Calculated properties

DFT-r2SCAN predicts that Cu$_2$MnP$_2$ (P$\bar{3}$m1, No. 164) has a unit-cell volume (5 atoms) of 71.80 Å³.
PET-OMAD-S (machine-learned potential) gives Ta$_3$HfSi$_2$ (Fmm2, No. 42) a conventional cell volume (Z = 4) of 391.9 Å³ and a volume per atom of 16.33 Å³.
DFT-PBEsol predicts that MoWGe$_4$ (Cmmm, No. 65) has a unit cell volume of 178.5 Å³ and a number of formula units Z of 2.
PET-OMat-S (machine-learned potential) gives PtCo$_8$Nb$_3$ (P3m1, No. 156) a conventional cell volume of 151.4 Å³ and a number of atoms in the cell of 12.
DFT-PBE gives RhCrF$_6$ (R$\bar{3}$, No. 148) a conventional cell volume (hexagonal axes, Z = 3) of 296.2 Å³.
DFT (LDA) gives ZrNi$_2$Si$_2$ (I4/mmm, No. 139) a unit cell volume (10 atoms) of 131.0 Å³.
DFT-r2SCAN gives Ga$_3$In$_2$O$_7$ (C2/m, No. 12) a unit-cell volume of 567.4 Å³ and a number of formula units Z of 4.
DFT-r2SCAN predicts that LaSbOSe2 (P21/c) has a unit-cell volume of 509.4 Å³, a number of formula units Z of 4 and a volume per atom of 25.47 Å³.
r²SCAN+rVV10 gives AlAg$_3$Sb$_2$S$_6$ (R$\bar{3}$, No. 148) a unit cell volume (hexagonal axes) of 857.9 Å³, a number of formula units Z of 3 and a volume per atom of 23.83 Å³.
rev-vdW-DF2 predicts that ordered SnSe$_{0.5}$S$_{0.5}$ (Pmc2$_1$, No. 26) has a unit cell volume (8 atoms) of 208.1 Å³.
r²SCAN+U predicts that MnLi$_2$GeO$_4$ (Pmn2$_1$, No. 31) has a unit cell volume (16 atoms) of 178.1 Å³.
DFT-PBE gives Co$_8$WTaTi$_2$ (P3m1, No. 156) a conventional cell volume of 148.2 Å³, a number of formula units Z of 1 and a volume per atom of 12.35 Å³.
rev-vdW-DF2 predicts that Au2SbF8 (C2/m) has a volume of the conventional unit cell (22 atoms) of 340.5 Å³ and a volume per atom of 15.48 Å³.
GFN1-xTB (tight binding) gives Pb4SSeTe2 (Imm2) a unit cell volume of 894.2 Å³ and a number of atoms in the cell of 32.
DFT-r2SCAN predicts that SnNiY (Pnma, No. 62) has a unit-cell volume (Z = 4) of 243.4 Å³ and a volume per atom of 20.28 Å³.
DFT-r2SCAN gives Al$_4$Mn (Im$\bar{3}$m, No. 229) a conventional cell volume of 178.8 Å³ and a number of formula units Z of 2.
r²SCAN+U gives TiGeMoO$_6$ (P$\bar{4}$2$_1$m, No. 113) a unit cell volume (36 atoms) of 376.2 Å³ and a volume per atom of 10.45 Å³.
DFT-r2SCAN predicts that BaMg2F8 (C2/m) has a unit cell volume (Z = 2) of 268.2 Å³.
PBE+U gives CoS$_2$ (cobalt disulfide) (Pa$\bar{3}$, No. 205) a unit cell volume of 177.4 Å³ and a number of atoms in the cell of 12.
DFT-PBEsol predicts that W2NbCrN4 (P3m1) has a unit cell volume of 154.4 Å³ and a number of formula units Z of 2.
SevenNet-l3i5 (machine-learned potential) predicts that NiRh$_4$Ru (Amm2, No. 38) has a unit cell volume (12 atoms) of 166.1 Å³.
MACE-MPA-0 (machine-learned potential) predicts that HfSiC$_2$ (P3m1, No. 156) has a conventional cell volume (Z = 3) of 159.4 Å³.
DFT-r2SCAN predicts that Ba$_2$H$_2$BrI (P4mm, No. 99) has a conventional cell volume of 166.4 Å³ and a number of formula units Z of 1.
DFT-r2SCAN predicts that Mg2GeO4 (Imma) has a cell volume V of 572.1 Å³ and a number of atoms in the cell of 56.
PET-MAD-S 1.6 (machine-learned potential) predicts that ordered In$_{0.4}$Ga$_{0.6}$As$_{0.2}$Sb$_{0.8}$ (R3m, No. 160) has a unit cell volume (hexagonal axes) of 900.0 Å³, a number of atoms in the cell of 30 and a volume per atom of 30.00 Å³.
r²SCAN+SOC gives Ga3AlBSb5 (R3m) a conventional cell volume (hexagonal axes, Z = 3) of 805.2 Å³ and a volume per atom of 26.84 Å³.
r²SCAN+rVV10 predicts that La3Cu3Bi2Sb2 (I213) has a conventional cell volume (40 atoms) of 979.2 Å³.
DFT-PBEsol predicts that Al$_6$NiCo$_5$ (Cmmm, No. 65) has a cell volume V of 272.2 Å³ and a number of formula units Z of 2.
DFT-PBEsol predicts that Sr2ZrTiO6 (P4/mmm) has a cell volume V of 129.3 Å³, a number of atoms in the cell of 10 and a volume per atom of 12.93 Å³.
r²SCAN+rVV10 predicts that C$_8$H$_3$ClN$_4$S$_4$ (P2$_1$/c, No. 14) has a unit-cell volume of 1099 Å³ and a number of atoms in the cell of 80.
r²SCAN+rVV10 predicts that AlGeSe3 (R-3) has a conventional cell volume (hexagonal axes) of 694.5 Å³ and a number of atoms in the cell of 30.
DFT-r2SCAN predicts that TaNb5P6 (Amm2) has a unit cell volume of 382.8 Å³ and a number of formula units Z of 2.